DFT results

Formula; Symmetry; System; Theory; Paramagnet's gap by DMFT [eV]; Mass enhancement by DMFT; Electronic heat capacity coefficient γ by DMFT, per formula unit [mJ/(mol K²)]; Paramagnet's largest lasting local moment along one axis by DMFT [μB]; Largest instantaneous local moment along one axis by DMFT [μB]
Fe4 Ge4 Nb4 Ta1; I4/m; double counting: fixed, bands: pbesol, kelvin: 600; PBEsol+DMFT at 600 K with a fixed double counting, paramagnetic; 0.0; 2.45; 77.7; 1.25; 2.13